According to r2SCAN meta-GGA, LaRh2Si2 (space group I4/mmm) has a bulk modulus of 130 GPa.